Simulation summary

Compound	Symmetry	Functional	Result
Ba2Hf3S8	C2/m	r2SCAN+rVV10	unit cell volume 699.1 Å³; number of formula units Z 2; volume per atom 26.89 Å³
Fe2 O6 Sr1 Zr1	P4/mmm, tetragonal	DFT-LDA	unit cell volume 98.62 Å³; number of atoms in the cell 10; volume per atom 9.862 Å³
AlB3N4	Imm2	optB88-vdW	unit cell volume (16 atoms) 168.4 Å³
Al1 F4 In1	Ima2, orthorhombic	PBE0	unit cell volume 339.8 Å³; number of formula units Z 4; volume per atom 14.16 Å³
indium monosulfide	R-3m, rhombohedral	r2SCAN+rVV10	unit cell volume (hexagonal axes) 317.4 Å³; number of atoms in the cell 12; volume per atom 26.45 Å³
CuAl	Pm-3m	DFT-LDA	unit cell volume (Z = 1) 25.15 Å³
ordered Zn0.2Cd0.4Hg0.4Se0.4Te0.6	Cm, monoclinic	GGA-PBEsol	unit cell volume 612.3 Å³; number of atoms in the cell 20
ScNbSi2	Pmc21	MACE-MPA-0 (machine-learned potential)	unit cell volume (8 atoms) 130.7 Å³; volume per atom 16.34 Å³
Ba1 Hf2 O6 Sr1	P4/mmm, tetragonal	PW91	unit cell volume 144.9 Å³; number of formula units Z 1
BaMgB2O5	C2	r2SCAN+rVV10	unit cell volume (Z = 2) 231.1 Å³
Au1 Ge1 Mg1 Si1 Sr1	C2221, orthorhombic	GGA-PBEsol	unit cell volume (Z = 4) 412.0 Å³
lead zirconate	Pnma, orthorhombic	CHGNet 0.3.0 (machine-learned potential)	unit cell volume (Z = 4) 292.1 Å³
C1 La4 S2 Se1	P2/m, monoclinic	r2SCAN+rVV10	unit cell volume 201.0 Å³; number of formula units Z 1; volume per atom 25.12 Å³
Bi1 H1 La4 O9 S3	P21/c, monoclinic	r²SCAN	unit cell volume (Z = 4) 1179 Å³
Al4 Sc1 Zr1	F-43m, cubic	HSE	unit cell volume 426.0 Å³; number of atoms in the cell 24
ordered In0.5Al0.5Sb	P-4m2, tetragonal	GGA-PBE	unit cell volume 133.3 Å³; number of atoms in the cell 4
Mg1 Pb3 Sn1 Te5	R3m, rhombohedral	GGA-PBEsol	unit cell volume (hexagonal axes) 944.4 Å³; number of atoms in the cell 30; volume per atom 31.48 Å³
Bi3 Ga1 In12	P4/mmm, tetragonal	r²SCAN	unit cell volume 437.6 Å³; number of atoms in the cell 16
antimony	Pm-3m, cubic	GGA-PBEsol	unit cell volume (1 atom) 28.57 Å³; volume per atom 28.57 Å³
Ba1 Cu1 Zn3	Pm-3m, cubic	MACE-MPA-0 (machine-learned potential)	unit cell volume 115.2 Å³; number of formula units Z 1
Ba1 O8 Tl4 V2	P42/mnm, tetragonal	r2SCAN+rVV10	unit cell volume 572.4 Å³; number of atoms in the cell 30
Al3 Cu1 Ge2 Sc3	P-62m, hexagonal	DFT-LDA	unit cell volume (9 atoms) 146.4 Å³; volume per atom 16.27 Å³
Au1 In1 Se2	P1, triclinic	r2SCAN-L	unit cell volume 221.8 Å³; number of atoms in the cell 8
Bi1 K1 Pt1	P213, cubic	r²SCAN	unit cell volume 385.9 Å³; number of atoms in the cell 12; volume per atom 32.16 Å³